Formula  Space group  Functional  Remark  Result
Ge2WO7  P-1  r2SCAN+rVV10  -  magnetic moment per formula unit 0.00 μB
FeMn<sub>2</sub>Rh<sub>3</sub>Sb<sub>2</sub>  No. 115  DFT-r2SCAN  -  net magnetic moment per f.u. 11.03 Bohr magnetons
FeLa<sub>2</sub>O<sub>6</sub>V  No. 123  DFT-PBE  another spin order may be lower  net moment per formula unit 4.65 μB
Zr2O(AsO4)2  Cmce  DFT-r2SCAN  -  net magnetic moment per f.u. 0.00 Bohr magnetons
AuCoPd<sub>3</sub>  No. 8  DFT-r2SCAN  -  net magnetic moment 2.77 μB per formula unit
ScTi2VO6  R-3  DFT-r2SCAN  the magnetic order is undecided  magnetic moment 0.00 μB per formula unit
Al<sub>4</sub>FeNi<sub>11</sub>  No. 139  DFT-r2SCAN  -  total spin moment 5.83 μB/formula unit
GeIrO4  Cmmm  DFT-r2SCAN  the magnetic order is undecided  magnetic moment 0.00 μB per formula unit
Tl3ZnCl5  I4/mcm  r2SCAN+rVV10  -  net moment 0.00 μB/formula unit
FP<sub>3</sub>Rb<sub>2</sub>Th<sub>2</sub>  No. 166  DFT-r2SCAN  -  magnetic moment 0.00 μB per formula unit
S<sub>4</sub>Se<sub>2</sub>V<sub>3</sub>  No. 164  DFT-HSE06  another spin order may be lower  total magnetic moment 3.22 μB/formula unit
Fe<sub>4</sub>Gd<sub>3</sub>Ge<sub>4</sub>  No. 71  PBE+U  another spin order may be lower  total spin moment 13.28 μB/formula unit
zinc-blende silver bromide  -  DFT-r2SCAN  -  M<sub>tot</sub> 0.00 μB per formula unit
BiCaFeHfO<sub>6</sub>  No. 146  WC  not the ground state  total magnetic moment 5.0 μB per formula unit
S<sub>19</sub>W<sub>10</sub>  No. 26  r2SCAN+rVV10  -  net magnetic moment 0.00 μB per formula unit
BBa<sub>2</sub>F<sub>3</sub>O<sub>3</sub>Zn  No. 160  DFT-r2SCAN  -  M<sub>tot</sub> 0.00 μB per formula unit